Simulation summary

At the r2SCAN meta-GGA level, Ag₄Au₃ (space group Immm) shows an abs. cross section per particle volume (small sphere in water, 400–700 nm) of 40 μm²/μm³ and an abs. cross section per particle volume (small sphere in water, 700–1350 nm) of 0.83 μm²/μm³. According to r²SCAN+rVV10, Sc₃CF₃ (space group R3̄) has an abs. cross section per particle volume (small sphere in water, 400–700 nm) of 18 μm²/μm³ and an abs. cross section per particle volume (small sphere in water, 700–1350 nm) of 10 μm²/μm³. At the r2SCAN meta-GGA level, La₂AuSn (space group Amm2) shows an abs. cross section per particle volume (small sphere in water, 400–700 nm) of 20 μm²/μm³ and an abs. cross section per particle volume (small sphere in water, 700–1350 nm) of 5.4 μm²/μm³. According to r2SCAN meta-GGA, BaLaIn₆ (space group Pmm2) has an abs. cross section per particle volume (small sphere in water, 400–700 nm) of 14 μm²/μm³ and an abs. cross section per particle volume (small sphere in water, 700–1350 nm) of 3.8 μm²/μm³. According to r2SCAN meta-GGA, ScPt₅Ge (space group P4/mmm) has an abs. cross section per particle volume (small sphere in water, 400–700 nm) of 8.5 μm²/μm³ and an abs. cross section per particle volume (small sphere in water, 700–1350 nm) of 3.0 μm²/μm³. According to r2SCAN meta-GGA, YIrSbO (space group P4/nmm) has an abs. cross section per particle volume (small sphere in water, 400–700 nm) of 13 μm²/μm³ and an abs. cross section per particle volume (small sphere in water, 700–1350 nm) of 5.7 μm²/μm³. At the r2SCAN meta-GGA level, ZrRhPdZn (space group I4̄m2) shows an abs. cross section per particle volume (small sphere in water, 400–700 nm) of 13 μm²/μm³ and an abs. cross section per particle volume (small sphere in water, 700–1350 nm) of 5.0 μm²/μm³. According to r2SCAN meta-GGA, Ca₂Ni₃Si₂ (space group C2/m) has an abs. cross section per particle volume (small sphere in water, 400–700 nm) of 22 μm²/μm³ and an abs. cross section per particle volume (small sphere in water, 700–1350 nm) of 6.7 μm²/μm³. At the r2SCAN meta-GGA level, YAl₃Ge₃ (space group R3̄) shows an abs. cross section per particle volume (small sphere in water, 400–700 nm) of 7.6 μm²/μm³ and an abs. cross section per particle volume (small sphere in water, 700–1350 nm) of 2.2 μm²/μm³. According to r2SCAN meta-GGA, Zr5CP3 (space group P63/mcm) has an abs. cross section per particle volume (small sphere in water, 400–700 nm) of 15 μm²/μm³ and an abs. cross section per particle volume (small sphere in water, 700–1350 nm) of 4.3 μm²/μm³. At the r2SCAN meta-GGA level, Ni₂IrGe (space group P4/mmm) shows an abs. cross section per particle volume (small sphere in water, 400–700 nm) of 11 μm²/μm³ and an abs. cross section per particle volume (small sphere in water, 700–1350 nm) of 3.2 μm²/μm³. At the r2SCAN meta-GGA level, CaMg4Pd (space group Pmma) shows an abs. cross section per particle volume (small sphere in water, 400–700 nm) of 24 μm²/μm³ and an abs. cross section per particle volume (small sphere in water, 700–1350 nm) of 3.7 μm²/μm³.